r²SCAN predicts that Ca$_{2}$Ir$_{4}$Si$_{3}$Zn (P$\bar{4}$m2) (remark: metallic, and in good metals electrons carry most of the heat) has a Pugh's ratio B/G of 2.76, a longitudinal sound velocity of 4.94 km s⁻¹, a S-wave velocity V$_{S}$ of 2.44 km s⁻¹, an average sound velocity of 2.74 km s⁻¹, a T$_{D}$ of 319 K and a lower limit of lattice thermal conductivity of 0.83 W/(m K). r²SCAN predicts that As$_{8}$Mg$_{3}$Si$_{6}$ (P4$_{3}$32) has a valence-band separation E$_{v1}$ − E$_{v2}$ of 0.00 eV.